At the DFT (r2SCAN) level, TaNiIrPt (I-4m2) shows a calculated energy gap of 0.00 eV.
At the r2SCAN+rVV10 level, MnS2 (P-3m1) shows a phonon contribution to the Helmholtz free energy (T = 50 K) of 46 meV/atom, a phonon contribution to the Helmholtz free energy (T = 100 K) of 45 meV/atom, a phonon contribution to the Helmholtz free energy (T = 200 K) of 33 meV/atom, a phonon contribution to the Helmholtz free energy (T = 298 K) of 13 meV/atom, a phonon contribution to the Helmholtz free energy (T = 600 K) of -91 meV/atom and a phonon contribution to the Helmholtz free energy (T = 1000 K) of -286 meV/atom.
At the DFT (r2SCAN) level, CaSc4Ir5 (P4/mmm) shows a volume-normalized absorption cross section of a small nanosphere in water (400–700 nm) of 26 μm²/μm³ and a volume-normalized absorption cross section of a small nanosphere in water (700–1350 nm) of 3.6 μm²/μm³.
According to DFT (r2SCAN), the (001) facet of La5B2N6 (C2/m, #12) (terminated by half a layer of La over N) has an E_vac − E_F of 1.27 eV.
At the r2SCAN with HSE06 band edges level, a vacant Na site in double perovskite Cs2NaScF6 (remark: further charges may be stable) shows a charge-state transition level (1-/0) referenced to the VBM of 2.16 eV and a charge-state transition level (1-/0) under the CBM of 7.28 eV.
According to LC-ωPBE, BaSrTi2O6 (Fm-3m) (on the r2SCAN structure) has a calculated energy gap of 8.52 eV. Experimentally, Ba0.5Sr0.5TiO3 (alloy, Pm-3m) has an optical gap of 3.96 eV (film).
At the DFT (r2SCAN) level, Cs3Bi2F9 (P321) shows a Bi–F nearest-neighbor distance of 2.13 angstrom and a Cs–F nearest-neighbor distance of 2.91 angstrom.
At the DFT (PBEsol) level, a neutral vacant Cl site in ilmenite-type NaMnCl3 (30-atom supercell, referenced to the pure elements) shows an energy of formation of 3.69 eV.
At the DFT (r2SCAN) level, NaAlP2S6 (Fdd2, #43) shows a maximum Pockels coefficient r_max of 0.96 pm/V, a largest EO figure of merit n³r of 9.92 pm/V and a max. EO figure of merit n³r/ε_r (ε_r parallel to the field) of 1.17 pm/V.
At the r2SCAN with HSE06 band edges level, interstitial O in Ag2W2O7 (P-1, #2) shows a charge-state transition level (1-/0) referenced to the VBM of 1.26 eV, a charge-state transition level (1-/0) under the CBM of 1.60 eV, a charge-state transition level (2-/1-) referenced to the VBM of 1.81 eV and a charge-state transition level (2-/1-) under the CBM of 1.05 eV.
According to r2SCAN+rVV10 with HSE06 band edges, a hexagonal Hf2S(10-10)/zinc-blende BeTe(110) stack (remark: this method failed a lab check: a barrier's change between two metals on one substrate) has a Schottky barrier to the conduction band of 1.12 eV and a Schottky barrier to the valence band of 1.27 eV.
At the r2SCAN with spin–orbit coupling level, LaSnF5 (C2/c, #15) shows a valence-band spin-splitting energy of 0.00 meV, a linear spin-splitting coefficient for holes of 0.00 eV Å, a SOC-induced conduction-band spin splitting of 0.00 meV and a spin-splitting coefficient α for conduction electrons of 0.00 eV Å.
According to r2SCAN with spin–orbit coupling, conduction electrons in CaO2 (C2/c, #15) has a highest power factor normalised by the relaxation time at 300 K of 17 ×10¹⁰ W/(m K² s), a highest power factor normalised by the relaxation time at 600 K of 38 ×10¹⁰ W/(m K² s) and a highest power factor normalised by the relaxation time at 900 K of 55 ×10¹⁰ W/(m K² s).
At the BEEF-vdW level, a neutral Co vacancy (site 5 of 5) in Co7Ni5 (Pmm2) (36-atom cell) shows a density of electronic states g(E) within roughly 0.4 eV on either side of the Fermi level of 1.170 states/eV per atom, a spin polarization ratio near the Fermi energy of -71.43 %, a total magnetization of the cell of 43.16 μB and a largest single-site spin moment (m_max) of 1.752 μB.
At the r2SCAN+rVV10 with HSE06 band edges level, interstitial Cd in CdZnTe2 (I-42d) (in the growth that favours it most) (remark: further charges may be stable) shows an energy of formation for net charge +2 with the electron chemical potential at the VBM of -0.10 eV, an energy of formation for net charge +1 with the electron chemical potential at the VBM of 0.99 eV and an energy of formation for net charge 0 with the electron chemical potential at the VBM of 2.42 eV.
According to DFT (r2SCAN), Zr2Ta4Al3C3 (C2/c) has a G-modulus of 119 GPa, a Young modulus of 293 GPa, a lateral contraction ratio ν of 0.23, a ρ of 9.38 g cm⁻³, a bulk modulus under hydrostatic loading of 179 GPa and a universal anisotropic index of 0.01.
At the DFT (r2SCAN) level, YZnGa2 (Cmcm, #63) shows an Y 4d contribution to N(E_F) in states per eV per Y atom of 0.62, a Zn 3d contribution to N(E_F) in states per eV per Zn atom of 0.016, a Ga 4s contribution to N(E_F) in states per eV per Ga atom of 0.061 and a Ga 4p contribution to N(E_F) in states per eV per Ga atom of 0.26.
At the Boltzmann equation in r2SCAN, with Be's mass set to 65.4 level, CuBe2GaTe4 (I-42m, #121) (temperature: 300, mass of: Be, mass: 65.4) shows a Tr(κ_ph)/3 at T = 300 K from the phonon Boltzmann equation at the r2SCAN level, with one atomic species assigned a different mass of 15.99 W/m·K, a lattice thermal conductivity along the most conductive direction at 300 K (BTE, r2SCAN, atomic mass of one element changed) of 16.71 W/m·K, a lattice thermal conductivity along the least conductive direction at 300 K (BTE, r2SCAN, one element's atomic mass modified) of 14.55 W/m·K, a κ_L,max/κ_L,min at 300 K (r²SCAN, BTE, mass of one element modified) of 1.15, a mean phonon thermal conductivity of the isotopically pure crystal at 300 K from the Boltzmann transport equation in r2SCAN, with the mass of one element altered of 16.53 W/m·K and a mean fractional linewidth ⟨Γ/ω⟩ at T = 300 K from the phonon BTE (r2SCAN, one element assigned a different mass) of 0.60 %.
At the DFT (r2SCAN) level, CaSi3F (P-3m1, #164) shows an enthalpy of formation of -1.37 eV atom⁻¹.
At the DFT (PBEsol) level, Si incorporated on the In sublattice (next to 1 As and 5 Sb) in In7As3Sb4 (C2/m, #12) (1 out of 21) shows a density of electronic states g(E) within roughly 0.4 eV on either side of the Fermi level of 0.486 states/eV per atom.
According to r2SCAN with spin–orbit coupling, Zr5Fe6Al (Immm, #71) has a MAE per unit volume of 0.013 MJ/m³ and a magnetization due to electron spin of 0.46 T.
According to vdW-DF-C09, Au incorporated on the Ni sublattice (next to 12 Ni) in Fe2Ni5 (R-3m, #166) (20% Au substitution) has a density of electronic states g(E) within roughly 0.4 eV on either side of the Fermi level of 1.143 states/eV per atom, a spin polarization ratio near the Fermi energy of -52.38 %, a total magnetization of the cell of 7.66 μB and a largest single-site spin moment (m_max) of 2.627 μB.
At the r2SCAN+U level, KFe(SO4)2 (C2/m) shows a V_zz at the K nucleus of -1.70 ×10²¹ V/m², a η_Q(K) of 0.14, an absolute value of the nuclear quadrupole coupling constant of potassium of 2.48 MHz, a max. NQR freq. (K) of 1.25 MHz, a V_zz at the Fe nucleus of 1.70 ×10²¹ V/m² and a η_Q(Fe) of 0.62.
At the DFT (r2SCAN) level, CaTiO3 (P21/c) (at 300 K) shows a median mean free path Λ of thermal energy carriers of 23 nm, a median phonon group velocity (heat-carrying modes) of 3.4 km s⁻¹ and a median relaxation time of heat-carrying phonons of 5.7 ps.